Simulation summary

Calculations on orthorhombic titanium vanadium boride TiVB<sub>4</sub> [Immm] with r2SCAN+SOC yield a unit cell volume of 97.43 Å³, a number of atoms in the cell of 12 and a volume per atom of 8.119 Å³.
Calculations on monoclinic yttrium magnesium sulfide YMg<sub>2</sub>S<sub>3</sub> [C2/m] with r²SCAN yield a unit cell volume of 454.8 Å³, a number of formula units Z of 4 and a volume per atom of 18.95 Å³.
Calculations on BaMg4Ga2Si [P4/mmm] with PBEsol yield a unit cell volume (Z = 1) of 187.5 Å³ and a volume per atom of 23.43 Å³.
Calculations on rhombohedral lead aluminum zirconium oxide PbAl<sub>2</sub>ZrO<sub>6</sub> [R32] with SevenNet-0 (machine-learned potential) yield a unit cell volume (hexagonal axes) of 321.2 Å³ and a number of atoms in the cell of 30.
With LDA, we obtain for Cd3Se2Te [P3m1] a unit cell volume (6 atoms) of 172.2 Å³.
With r²SCAN, we obtain for hexagonal titanium vanadium molybdenum carbide Ti<sub>2</sub>VMoC<sub>4</sub> [P6<sub>3</sub>/mmc] a unit cell volume of 156.5 Å³ and a number of atoms in the cell of 16.
With PBE, we obtain for half-Heusler ScPdSb a unit cell volume (12 atoms) of 258.9 Å³.
With r2SCAN+D3(BJ)+SOC, we obtain for orthorhombic intermetallic HfNb<sub>2</sub>Mo<sub>3</sub> [Cmmm] a unit cell volume of 202.6 Å³ and a number of atoms in the cell of 12.
With HISS, we obtain for Hf2ZnAl3 [R-3m] a unit cell volume (hexagonal axes) of 303.5 Å³ and a number of atoms in the cell of 18.
Calculations on RbNaO [P4/nmm] with PBE yield a unit cell volume (6 atoms) of 113.0 Å³.
Calculations on orthorhombic iron silicide FeSi<sub>2</sub> [Cmce] with PBEsol yield a unit cell volume (Z = 16) of 584.0 Å³.
With r2SCAN+rVV10, we obtain for YNaRb2I6 [#225] a unit cell volume (40 atoms) of 1755 Å³.